Y2NiTe in Cmcm was studied in r2SCAN, where its N(E_F) including spin-orbit coupling equals 0.59 per eV per atom.